Simulation summary

| Formula | Symmetry | Case | Method | Remark | Result |
|---|---|---|---|---|---|
| K<sub>3</sub>NbO<sub>9</sub>P<sub>2</sub> | P2<sub>1</sub>/c, No. 14 | - | r2SCAN meta-GGA | - | ⟨V<sub>Bader</sub>⟩(K) 19.6 Å³; ⟨V<sub>Bader</sub>⟩(Nb) 9.3 Å³; ⟨V<sub>Bader</sub>⟩(P) 2.9 Å³; ⟨V<sub>Bader</sub>⟩(O) 16.4 Å³ |
| Zn<sub>2</sub>Pt<sub>3</sub>Mg<sub>2</sub> | C2/m, No. 12 | - | r2SCAN meta-GGA | - | interband ε<sub>2</sub> at 3 eV 8.4; interband ε<sub>2</sub> at 5 eV 5.0 |
| c-BN(001) contacted by HfGe<sub>2</sub> | - | - | r²SCAN with HSE06 band edges | this method failed its lab check | electron barrier height 4.18 eV; hole barrier height 1.61 eV |
| (001) Ru<sub>2</sub>Lu<sub>5</sub>O<sub>12</sub> surface | C2/m, No. 12 | half a plane of Ru termination above 2 O, from the bulk band edges | r2SCAN meta-GGA | - | surface EA 5.4 eV |
| MoRuP | Pnma | (001) surface, ending in Mo over P | r2SCAN meta-GGA | - | surface relaxation Δz of the outer Mo atoms (relative to the slab center, outward positive) -0.32 Å |
| InRbSb | C2/m, No. 12 | - | r²SCAN+rVV10 | - | computed energy band gap 0.3 eV |
| LuCuS2 | P3m1 | - | r²SCAN shifted to the HSE06 gap | - | computed excess of the optical onset over the energy gap 0.74 eV; direct-transition absorption onset at α = 10 × 10⁴ cm⁻¹ 3.28 eV; α<sub>dir</sub>(589 nm) 0.00 per μm; theoretical maximum power conversion efficiency of a 0.5 μm thick solar cell from direct absorption 2.2 % |
| BaFe3(PO4)3 | Imma | - | r²SCAN+U shifted to the HSE06 gap | - | refractive index n<sub>a</sub> at 589 nm 1.92; n<sub>b</sub>(589 nm) 1.81; real part of the refractive index for E ∥ c at 589 nm 1.86 |
| Mg<sub>2</sub>CuBaS<sub>4</sub> | Cmcm, No. 63 | - | r2SCAN meta-GGA | - | ⟨V<sub>Bader</sub>⟩(Ba) 25.0 Å³; ⟨V<sub>Bader</sub>⟩(Cu) 12.0 Å³; ⟨V<sub>Bader</sub>⟩(Mg) 6.0 Å³; ⟨V<sub>Bader</sub>⟩(S) 29.1 Å³ |
| Sr2NiO4 | R32 | - | r²SCAN+U | - | net magnetization 0.0 μB per atom |
| HfSiO4 | I41/amd | holes | r²SCAN + spin-orbit coupling | - | S at carrier concentration 1e+18 cm⁻³ and T = 300 K 638 uV/K; S at carrier concentration 1e+19 cm⁻³ and T = 300 K 440 uV/K; S at carrier concentration 1e+20 cm⁻³ and T = 300 K 246 uV/K; S at carrier concentration 1e+21 cm⁻³ and T = 300 K 93 uV/K |
| SnRb<sub>2</sub>Sb | Pbcm, No. 57 | - | r²SCAN+rVV10 | - | EFG tensor eigenvalue V<sub>zz</sub> for Sn 11.2 ×10²¹ V/m²; asymmetry parameter η of the Sn EFG tensor 0.69; EFG tensor eigenvalue V<sub>zz</sub> for Sb -29.8 ×10²¹ V/m²; asymmetry parameter η of the Sb EFG tensor 0.26; abs(C<sub>Q</sub>) for Sb 391 MHz; highest zero-field quadrupole resonance frequency of the Sb nuclei 116 MHz |
| BP(110) contacted by ZrB<sub>2</sub> | - | - | r2SCAN meta-GGA | - | interfacial energy 2.74 J/m^2 |
| AuPt<sub>2</sub>Sr<sub>6</sub> | P-31m, No. 162 | - | r2SCAN meta-GGA | - | electronic density of states N(E<sub>F</sub>) with SO coupling 0.48 per eV per atom |
| amorphous Al2SiO5 | - | interstitial O, mean over sites | HSE06 hybrid DFT | this method failed its lab check; a learned potential made the glass; HSE06 spreads holes too much in silica | Anderson effective correlation energy U for the 0 charge state 1.36 eV; Anderson effective correlation energy U for the -1 charge state -0.47 eV |
| Al<sub>4</sub>PtBaSi<sub>2</sub> | P4/mmm, No. 123 | - | r2SCAN meta-GGA | - | net magnetization 0.0 μB per atom |
| Ga<sub>4</sub>MnZnS<sub>8</sub> | P-4, No. 81 | - | HSE06 hybrid DFT | - | computed energy band gap 3.4 eV |
| Sn<sub>3</sub>In<sub>3</sub>AuPt<sub>2</sub> | P3m1, No. 156 | - | r²SCAN+rVV10 | - | net magnetization 0.0 μB per atom |
| AgMgCr2O8 | C2/m | - | r2SCAN meta-GGA | - | antiferromagnetic ordering temperature 35 K; T<sub>MF</sub> 54 K; Curie–Weiss θ -25 K; magnon energy bandwidth 36 meV; maximum magnon velocity 18 km s⁻¹; slowest spin-wave velocity v<sub>sw</sub> 5.5 km s⁻¹ |
| Ti(0001) [P6<sub>3</sub>/mmc] covered by ZrO<sub>2</sub>(210) [Pca2<sub>1</sub>] | - | - | r²SCAN+rVV10 | this method missed its lab check | out-of-plane static dielectric constant of the film material (bulk value) 22.7; bulk high-frequency dielectric constant of the film material along the film normal 5.02 |
| Ca<sub>6</sub>K<sub>2</sub>Si<sub>4</sub>O<sub>15</sub> | P2/c, No. 13 | point defect V<sub>Ca</sub>, Wyckoff position 2e at (0, 0.7, 0.25) | r²SCAN with HSE06 band edges | further charges may be stable | zero-phonon line for electron capture in charge state -1 4.77 eV; lattice relaxation energy for electron capture by the -1 charge state 1.38 eV; average phonon energy for electron capture in charge state -1 69 meV; lower limit of the Huang-Rhys parameter for electron capture at q = -1 19.9; classical ΔE<sub>b</sub> for nonradiative electron capture at charge -1 2.07 eV; peak emission energy E<sub>em</sub> for electron capture at charge -1 (if radiative) 3.39 eV |
| Fe<sub>6</sub>MgGe<sub>6</sub> | P6/mmm, No. 191 | - | r2SCAN meta-GGA | - | plasma frequency ω<sub>p</sub> 1.86 eV; root-mean-square Fermi velocity 2.80 ×10⁵ m/s; resistivity–mean free path product (ρλ) 42.1 ×10⁻¹⁶ Ω m²; minimum plasma energy ħω_p 1.74 eV; max. plasma freq. 1.92 eV; resistivity × MFP along the best axis 39.5 ×10⁻¹⁶ Ω m² |
| ordered Cu<sub>3</sub>Ta<sub>0.5</sub>Nb<sub>0.5</sub>Se<sub>4</sub> | F-43m, No. 216 | Va<sub>Se</sub> defect, site 16e at 0.62 0.62 0.62 | r²SCAN with HSE06 band edges | - | (0/+) CTL above the VBM 0.94 eV; donor ionization energy (0/+) 1.36 eV; acceptor ionization energy (-/0) 2.03 eV; (-/0) CTL below the CBM 0.27 eV |
| WLu<sub>2</sub>O<sub>6</sub> | C2/c, No. 15 | - | HSE06 hybrid DFT | - | computed minimum direct energy gap 3.94 eV; bandgap calculated with spin–orbit coupling (SOC) 3.88 eV; computed smallest direct gap including spin–orbit coupling (SOC) 3.90 eV |
| Y5ZrSb6 | C2/m | - | r²SCAN+rVV10 | - | mean net atomic charge of Y from Bader analysis 1.71 e; mean net atomic charge of Zr from Bader analysis 1.62 e; mean net atomic charge of Sb from Bader analysis -1.70 e |
| WHf<sub>3</sub>S<sub>6</sub>Se<sub>2</sub> | C2/m, No. 12 | - | r²SCAN+rVV10 | - | density of states N(E) averaged over approximately E<sub>F</sub> ± 0.4 eV 0.320 states/eV per atom |
| SnAgCaTe<sub>3</sub> | P2<sub>1</sub>/m, No. 11 | - | r²SCAN+rVV10 | - | N(E<sub>F</sub>) 0.44 per eV per atom |
| BaTiO<sub>3</sub>(010) [Amm2] covered by TaAs<sub>2</sub>(20-1) [C2/m] | - | - | r²SCAN+rVV10 | this method failed a lab check: work of separation | W<sub>sep</sub> 0.998 J/m^2 |
| AuAgSrSiTe<sub>3</sub>Se | P1, No. 1 | - | DFT (PBEsol) | doubtful | m<sub>e</sub>* 0.79 m₀ |
| Pt<sub>2</sub>IrCa<sub>8</sub> | Cm, No. 8 | - | r2SCAN meta-GGA | - | shortest Ca–Pt bond length 2.85 Å; shortest Ca–Ir bond length 2.92 Å |
| CrNb<sub>14</sub>Ti | Cmmm, No. 65 | - | r2SCAN meta-GGA | - | EFG tensor eigenvalue V<sub>zz</sub> for Ti 1.61 ×10²¹ V/m²; asymmetry parameter η of the Ti EFG tensor 0.53; abs(C<sub>Q</sub>) for Ti 9.59 MHz; highest zero-field quadrupole resonance frequency of the Ti nuclei 2.00 MHz; EFG tensor eigenvalue V<sub>zz</sub> for Cr -0.40 ×10²¹ V/m²; asymmetry parameter η of the Cr EFG tensor 0.56 |
| NbCo<sub>3</sub>Ba<sub>4</sub>O<sub>12</sub> | P1, No. 1 | - | r²SCAN+U and PBEsol+U | - | highest LO frequency of the IR-active modes 790 cm⁻¹ |